Simulation summary

r²SCAN+U+rVV10 predicts that K2CoCl4 (P21/c, monoclinic) has an elastic shear modulus of 8.2 GPa, a tensile modulus of 21.6 GPa, a ν of 0.31, a density ρ of 2.42 g/cm3, a bulk modulus (K) of 18.5 GPa and an elastic anisotropy (universal index) of 0.47.
r²SCAN+rVV10 predicts that TlAgCd2Te4 (Pmn21, orthorhombic) has an elastic shear modulus of 12 GPa and a tensile modulus of 33 GPa.
r2SCAN predicts that Ti8NiZn3 (P4/mmm, tetragonal) has an elastic shear modulus of 58.2 GPa, a tensile modulus of 152 GPa, a ν of 0.30, a density ρ of 5.63 g/cm3, a bulk modulus (K) of 128 GPa and an elastic anisotropy (universal index) of 2.4.
PBEsol predicts that Ti2PSe2 (R-3m, rhombohedral) has an elastic shear modulus of 34 GPa and a tensile modulus of 84 GPa.
r2SCAN gives Bi2Mo3O12 (P21/c, monoclinic) an elastic shear modulus of 29 GPa and a tensile modulus of 73 GPa.
r²SCAN+U gives monoclinic Li2Co(SO4)2 an elastic shear modulus of 30.5 GPa, a tensile modulus of 77.1 GPa, a ν of 0.26, a density ρ of 2.93 g/cm3, a bulk modulus (K) of 53.6 GPa and an elastic anisotropy (universal index) of 0.22.
r²SCAN+U predicts that CuAl2O4 (I-4, tetragonal) has an elastic shear modulus of 42 GPa and a tensile modulus of 112 GPa.
r2SCAN gives Hf2ZnGa (Amm2, orthorhombic) an elastic shear modulus of 73.2 GPa, a tensile modulus of 185 GPa, a ν of 0.26, a density ρ of 11.2 g/cm3, a bulk modulus (K) of 129 GPa and an elastic anisotropy (universal index) of 1.1.
r2SCAN predicts that Ba3Si4P6 (P21/m, monoclinic) has an elastic shear modulus of 34.5 GPa, a tensile modulus of 85.7 GPa, a ν of 0.24, a density ρ of 3.72 g/cm3, a bulk modulus (K) of 53.9 GPa and an elastic anisotropy (universal index) of 0.47.
r2SCAN gives La4Si2Sb (I-42d, tetragonal) an elastic shear modulus of 28.2 GPa, a tensile modulus of 71.8 GPa, a ν of 0.27, a density ρ of 5.73 g/cm3, a bulk modulus (K) of 52.8 GPa and an elastic anisotropy (universal index) of 0.17.
r2SCAN predicts that LiPd3H4 (Pbam, orthorhombic) has an elastic shear modulus of 23 GPa and a tensile modulus of 64 GPa.
r²SCAN+rVV10 gives C22H24N2O6S (P1, triclinic) an elastic shear modulus of 4.8 GPa, a tensile modulus of 12.7 GPa, a ν of 0.32, a density ρ of 1.42 g/cm3, a bulk modulus (K) of 11.5 GPa and an elastic anisotropy (universal index) of 1.8.